First-principles data

[DFT-r2SCAN] Al1 As1 O6 Sn1 in P3̄1c: in-plane (ab) hole effective mass = 14 m₀, effective mass of holes in the c direction = 1.4 m₀
[r2SCAN+rVV10] Cr1 O3 in Pnma: hole eff. mass (b direction) = 1.5 m₀, effective mass of holes in the c direction = 4.5 m₀, hole effective mass along the a axis = 35 m₀
[r2SCAN+rVV10] wurtzite CuI in P6₃mc: in-plane (ab) hole effective mass = 1.0 m₀, effective mass of holes in the c direction = 1.4 m₀ [lab value: CuI (F-43m): hole mass 1.4 m_e (from emission band temperature shift, exciton-electron collision emission)]
[r2SCAN+rVV10] Br2 Ca1 I2 Sr1 in C2/m: effective mass of holes at an angle of 25° to [101] = 0.40 m₀, hole eff. mass (b direction) = 1.5 m₀, effective mass of holes at an angle of 14° to [101̄] = 4.0 m₀
[DFT-r2SCAN] gamma-Na₂BeF₄: hole eff. mass (b direction) = 8.8 m₀, hole effective mass along the a axis = 17 m₀
[r2SCAN+U] Ba1 F6 Hg1 Ni1 in P3̄1c: in-plane (ab) hole effective mass = 35 m₀
[DFT-r2SCAN] Co1 Nb1 Se3 Tl1 in P2₁/m: hole eff. mass (b direction) = 1.4 m₀, effective mass of holes at 13° to the bc-plane normal = 2.3 m₀, hole effective mass m_h* at 13° from [001] = 3.6 m₀
[r2SCAN+rVV10] C₁₁H₁₀N₂O₄ in P1̄: effective mass of holes at 5° to the a-axis = 2.6 m₀, effective mass of holes at 11° to the ab-plane normal = 17 m₀, hole mass 10° off the (010) normal = 26 m₀
[r2SCAN+rVV10] Br6 Rb2 Sc1 Tl1 in R3̄: in-plane (ab) hole effective mass = 2.8 m₀, effective mass of holes in the c direction = 2.3 m₀
[r2SCAN+rVV10] Ag1 La1 S1 Sr1 Te2 in Cmcm: hole effective mass along the a axis = 0.62 m₀, effective mass of holes in the c direction = 0.86 m₀, hole eff. mass (b direction) = 0.91 m₀
[DFT-r2SCAN] NaBaAgGeS4 in I-4: in-plane (ab) hole effective mass = 1.1 m₀, effective mass of holes in the c direction = 1.9 m₀
[DFT-r2SCAN] BiSc2SbO8 in Cmmm: hole effective mass along the a axis = 1.6 m₀, hole eff. mass (b direction) = 1.8 m₀, effective mass of holes in the c direction = 2.4 m₀
[DFT-r2SCAN] Gd1 Li1 S3 Sr1 in C2/m: effective mass of holes at an angle of 18° to [101] = 0.73 m₀, effective mass of holes at an angle of 20° to [101̄] = 2.6 m₀, hole eff. mass (b direction) = 5.0 m₀
[r2SCAN+rVV10] Ag2 K2 S4 Ti1 in C222: hole effective mass along the a axis = 0.53 m₀, effective mass of holes in the c direction = 0.59 m₀
[r2SCAN+U] Mn2 Na1 O8 Rb3 in P3̄m1: in-plane (ab) hole effective mass = 4.4 m₀, effective mass of holes in the c direction = 12 m₀
[DFT-r2SCAN] Na1 S4 Y1 Zr1 in P2/m: hole eff. mass (b direction) = 0.45 m₀, hole effective mass along the a axis = 0.63 m₀, effective mass of holes along c* = 8.3 m₀